Simulation summary

crystal; space group; system; method; remark; result
amorphous Sr0.7Al0.3O0.84N0.21/4H-SiC gate stack; -; -; r2SCAN with hybrid band edges; a learned potential made the glass; hole barrier 0.613 eV
Al2C2CrNb3; #156; -; SevenNet-0 (machine-learned potential); -; energy of formation -0.5 eV/atom
ScAl5N6; P3m1; -; DFT (PBEsol); -; "lowest optical phonon at the zone centre (negative if imaginary) 86.45 cm⁻¹; mean electronic relative permittivity 5.088; mean lattice thermal conductivity at 300 K 99.38 W/(m K); lattice thermal conductivity across the c axis at 300 K 130.7 W/(m K); mean lattice thermal conductivity at 300 K with a single isotope of each element 99.47 W/(m K); long-wavelength refractive index (mean over directions) 2.256"
211 MAX phase AlCV2; -; +1.5% strain applied along the [1-100] axis; r2SCAN meta-GGA; -; lowest optical phonon at the zone centre (negative if imaginary) 111.3 cm⁻¹
C14 Laves phase CaCd2; -; -; r2SCAN meta-GGA; -; "absorption of a small sphere in water (400 to 700 nm) 29 μm²/μm³; absorption of a small sphere in water (700 to 1350 nm) 3.7 μm²/μm³"
InNiTm; #189; -; r2SCAN meta-GGA; -; "elastic constant (C11) 136 GPa; elastic constant (C12) 81.2 GPa; elastic constant (C13) 85.7 GPa; elastic constant (C33) 115 GPa; elastic constant (C44) 59.7 GPa"
Nowotny–Juza LiPZn; -; evaluated at temperature T = 300 K; r2SCAN meta-GGA; -; "cubic forces at classical thermal displacements percent of harmonic 22; four phonon percent of heat carrying phonons scattering 7; tunnelling percent of conductivity 1"
CrIr4; #87; -; r2SCAN meta-GGA; -; net moment 0.0 μB/atom
CsGdMnO3; Cmcm; -; r2SCAN+U; elastically unstable; "elastic constant (C44) -2.8 GPa; elastic constant (C55) 51.5 GPa; elastic constant (C66) 10.5 GPa"
α-AgSbS2; C2/c; electrons; r2SCAN+SOC; -; "Seebeck coefficient at 900 K (doping 1e+18 per cm³) -658 μV/K; Seebeck coefficient at 900 K (doping 1e+19 per cm³) -460 μV/K; Seebeck coefficient at 900 K (doping 1e+20 per cm³) -265 μV/K; Seebeck coefficient at 900 K (doping 1e+21 per cm³) -92 μV/K"
CdZn2Se3; Cc; -; r2SCAN+rVV10 and r2SCAN; -; "electron Frohlich coupling 0.374; electron polaron binding 11 meV; electron polaron mass 0.12 m_e; hole Frohlich coupling 0.897; hole polaron binding 26 meV"
Al5Pt4Rh; #83; -; HSE06 hybrid DFT; -; density of states within about 0.2 eV of the Fermi level 0.251 states/eV per atom